First-principles data

Calculations on a film of cubic Na(100) on cubic GaP(110) with r2SCAN+rVV10 (remark: this method failed a lab check: work of separation) yield an ideal work of separation of 0.896 J/m².
With GW (G0W0@HSE06), we obtain for AlV3O9 [C2/c] a computed energy gap of 4.9 eV.
Calculations on Co3Ru [P-6m2] with r²SCAN yield a D(EF) of 0.63 per eV per atom.
With r²SCAN, we obtain for ZrP [Fm-3m] a net spin moment of 0.0 μ_B/atom.
Calculations on ZrMoSe2Te2 [P2/m] with M06-SX yield a computed energy gap of 0.0 eV.
Calculations on KTlPu2Br8 [P2/m] with r2SCAN+U yield a magnitude of the Pu spin magnetic moment with spin-orbit coupling of 4.62 μ_B.
Calculations on antiperovskite Y3SnC (111) (C-terminated, with Y3Sn beneath and, on the other side, Y3Sn-terminated, with C beneath) with r²SCAN yield an averaged surface energy E_surf of 1.61 J/m² and a tensile surface stress averaged over both faces and all in-plane directions of 0.5 N/m.
With r2SCAN with HSE06 band edges, we obtain for Li at an interstitial site in Ge(SeO3)2 [P2_1/c] (growth conditions most conducive to defect formation) (remark: further charges may be stable) a formation energy with the Fermi level at midgap of 0.92 eV.
With r²SCAN, we obtain for CaTm2Se4 (111) [P2/m] a r2SCAN molecular adsorption energy of H2O of -1.04 eV.
With r2SCAN+rVV10 with HSE06 band edges, we obtain for the Ag(111)/α-In2Se3 monolayer (octahedral In down) junction (remark: this method failed a lab check: a barrier's change between two contacts, against spectra) an n-SBH of -0.519 eV and a p-SBH of 2.057 eV.
With r²SCAN, we obtain for LiPaVO5 [C2/c] a magnitude of the V spin magnetic moment with spin-orbit coupling of 0.67 μ_B and a net μ_spin (SOC) of 0.99 μB per formula unit.
Calculations on YMg14Zr [P-6m2] with r²SCAN yield a NN Mg–Mg separation of 3.12 Å, a dNN(Mg–Zr) of 3.12 Å and a dNN(Y–Mg) of 3.22 Å.
With r²SCAN, we obtain for LaCuMnSe3 (101) [P2_1/m] (Se-terminated, with Mn beneath, from the bulk band edges) a VBM depth below vacuum of 5.5 eV.
With HSE, we obtain for SrFe4O7 [P312] a computed energy gap of 3.2 eV.
Calculations on MnH2C6O4S [C2/c] with r2SCAN+rVV10 yield a Mn-site Vzz of 3.49 ×10²¹ V/m², a Mn quadrupolar asymmetry parameter ηQ of 0.43, a Mn quadrupolar coupling constant CQ (absolute value) of 27.9 MHz, a Mn NQR frequency ν_NQR (highest line) of 8.08 MHz, a H-site Vzz of 2.96 ×10²¹ V/m² and a H quadrupolar asymmetry parameter ηQ of 0.07.
With r²SCAN, we obtain for LaHf2Ni9 [R-3m] a K0 of 171 GPa.